First-principles data

Formula, Space group, Method, Result
monoclinic Ca(O2)Cl2, C2/m, r²SCAN+rVV10, m*_e (∥ layers) 24 mₑ; m_e* (DOS) 19 mₑ; effective density of states in the conduction band at 300 K 2.2e+21 cm⁻³; energy separation to the next conduction band of the same spin 0.00 eV; effective hole mass 48 mₑ; in-plane hole mass 32 mₑ
orthorhombic chromous iodide, -, r²SCAN+U+rVV10, m*_e (∥ layers) 1.4 mₑ; m_e* (DOS) 5.9 mₑ; effective density of states in the conduction band at 300 K 3.6e+20 cm⁻³; energy separation to the next conduction band of the same spin 0.00 eV; effective hole mass 2.5 mₑ; in-plane hole mass 2.0 mₑ
monoclinic CdTeBr6, C2/m, r²SCAN+rVV10, m*_e (∥ layers) 1.1 mₑ; m_e* (DOS) 4.4 mₑ; effective density of states in the conduction band at 300 K 2.3e+20 cm⁻³; energy difference between the first and second conduction bands 0.03 eV; effective hole mass 1.1 mₑ; in-plane hole mass 0.84 mₑ
monoclinic RhPoCl, C2/m, r²SCAN+rVV10, m*_e (∥ layers) 0.42 mₑ; m_e* (DOS) 1.3 mₑ; effective density of states in the conduction band at 300 K 3.7e+19 cm⁻³; energy difference between the first and second conduction bands 0.33 eV; effective hole mass 1.2 mₑ; in-plane hole mass 1.4 mₑ
FeAs2O, Pmc21, r²SCAN+rVV10, m*_e (∥ layers) 0.46 mₑ; m_e* (DOS) 0.50 mₑ; effective density of states in the conduction band at 300 K 8.9e+18 cm⁻³; energy separation to the next conduction band of the same spin 0.28 eV; effective hole mass 3.6 mₑ; in-plane hole mass 4.3 mₑ